{"formula": "Cu2Nb4O11", "sg": "Cc", "xc": "r2SCAN", "cell volume [Å³]": 845.2, "number of atoms in the cell": 68}
{"formula": "Ti3Cu5", "sg": "P4/mmm", "xc": "EAM (force field)", "remark": "doubtful: it relaxed to a cell whose proportions differ from the given one's by over 8%", "cell volume [Å³]": 112.8, "number of atoms in the cell": 8}
{"formula": "Ta3Se2", "sg": "Aem2", "xc": "MACE-MPA-0 (machine-learned potential)", "cell volume (40 atoms) [Å³]": 913.9, "volume per atom [Å³]": 22.85}
{"formula": "cesium monosilicide (CsSi)", "sg": "P-43n", "xc": "r2SCAN", "cell volume (64 atoms) [Å³]": 2527}
{"formula": "SrLaFeO4", "sg": "P4/mmm", "xc": "r2SCAN+U", "cell volume (14 atoms) [Å³]": 194.2}
{"formula": "AgHg2BS4", "sg": "Pmn2_1", "xc": "HSE06", "cell volume [Å³]": 333.7, "number of formula units Z": 2, "volume per atom [Å³]": 20.86}
{"formula": "magnesium metavanadate (MgV2O6)", "sg": "C2/m", "xc": "r2SCAN", "cell volume (Z = 2) [Å³]": 233.4}
{"formula": "ZnCdHg2S4", "sg": "I-4", "xc": "r2SCAN", "cell volume [Å³]": 384.9, "number of atoms in the cell": 16, "volume per atom [Å³]": 24.06}